When Ca<sub>2</sub>Mn<sub>2</sub>O<sub>7</sub>Sr<sub>2</sub> (space group P2<sub>1</sub>/c, #14) is calculated with r2SCAN (remark: another spin order may be lower), the magnetic moment is 8.01 μB/formula unit.
When CuHgO2 (space group C2/m) is calculated with HSE06 (remark: other calculations of this phase find no net moment), the magnetic moment is 1.0 μB per formula unit.
When SrPtAs2O5 (space group Pmmn) is calculated with r2SCAN, the net moment per formula unit is 0.00 μB.
We ran r2SCAN on CoNi<sub>2</sub>Pd<sub>2</sub> (space group I4/mmm, #139) (remark: another spin order may be lower) and found that its magnetic moment is 3.95 μB per formula unit.
When MoPd<sub>6</sub>V (space group P6<sub>3</sub>/mmc, #194) is calculated with r2SCAN, the total magnetic moment is 0.10 μB/formula unit.
When GeRh<sub>2</sub>Sr (space group R-3m, #166) is calculated with r2SCAN, the magnetic moment is 0.00 μB per formula unit.
We ran r2SCAN on cubic Laves phase uranium dialuminide and found that its net magnetic moment is 0.00 μB per formula unit.
When orthorhombic triiron boride is calculated with r2SCAN, the total moment μ<sub>tot</sub> is 7.18 μB per formula unit.
We ran r2SCAN on BCGdNi (space group P4/nmm, #129) and found that its net moment per formula unit is 7.05 μB.
We ran r2SCAN+rVV10 on GaGeN<sub>2</sub>Sr<sub>3</sub> (space group P2<sub>1</sub>/m, #11) and found that its total magnetic moment is 0.00 μB per formula unit.
We ran r2SCAN+U on F<sub>4</sub>MnZn (space group P2<sub>1</sub>/c, #14) and found that its magnetic moment per formula unit is 0.00 μB.
When B<sub>3</sub>NbV (space group Cmcm, #63) is calculated with r2SCAN, the magnetic moment is 0.00 μB per formula unit.
When PSSc<sub>2</sub> (space group R-3m, #166) is calculated with r2SCAN, the magnetic moment is 0.00 μB per formula unit.
We ran HSE06 on Co<sub>2</sub>Fe<sub>3</sub>Mn (space group Cmmm, #65) (remark: another spin order may be lower) and found that its magnetic moment is 15.63 μB per formula unit.
We ran r2SCAN on CrZnO2 (space group R-3m) (remark: another spin order may be lower) and found that its magnetic moment is 2.57 μB/formula unit.
When Ba<sub>2</sub>O<sub>6</sub>RuTi (space group P4/mmm, #123) is calculated with HSE06 (remark: another spin order may be lower), the net moment is 2.0 μB/formula unit.